Compound	Space group	Method	Result	experiment
NaOH	Pbcm	r2SCAN shifted to the HSE06 gap	refractive index along the a axis at 589 nm 1.52; refractive index n_b at 589 nm 1.51; refractive index n_c at 589 nm 1.50	NaOH (orthorhombic, Cmcm): refractive index 1.47 (at 589 nm, middle principal value), refractive index 1.472 (at 589 nm, greatest principal value)
Ca(OH)I·4H2O	P-1	r2SCAN+rVV10 shifted to the HSE06 gap	refractive index n at 38° from [010] (λ = 589 nm) 1.71; refractive index n at 53° from [010] (λ = 589 nm) 1.72; refractive index n for 589 nm light polarised at 30° to the c axis 1.74	-
C16H14Ag4I5N	Pc	r2SCAN+rVV10 shifted to the HSE06 gap	refractive index n_b at 589 nm 2.11; refractive index n for 589 nm light polarised at 5° to the c axis 2.15; RI at 589 nm (almost normal to the bc plane) 2.23	-
C10H12MnN6O2Se2	P21/c	r2SCAN+rVV10 shifted to the HSE06 gap	refractive index n for 589 nm light polarised almost normal to the a–b plane 1.71; refractive index n_b at 589 nm 1.76; refractive index for 589 nm light polarised at an angle of 4° to the a-axis 1.80	-
Rb2NpF8	I4/mmm	r2SCAN shifted to the HSE06 gap	n_o(589 nm) 1.50; refractive index n_c at 589 nm 1.53	-
LaAtBr2	P21/m	r2SCAN shifted to the HSE06 gap + spin-orbit coupling	refractive index along the a axis at 589 nm 2.24; refractive index n_b at 589 nm 2.38; refractive index along c* at a wavelength of 589 nm 2.40	-
In(SeH)Se	Pc	r2SCAN+rVV10 shifted to the HSE06 gap	refractive index n for 589 nm light polarised at 8° to the c axis 2.51; refractive index n_b at 589 nm 2.52; RI at 589 nm (almost normal to the bc plane) 2.67	-
RbPbPS4	P212121	r2SCAN shifted to the HSE06 gap + spin-orbit coupling	refractive index along the a axis at 589 nm 2.56; refractive index n_b at 589 nm 2.49; refractive index n_c at 589 nm 2.41	-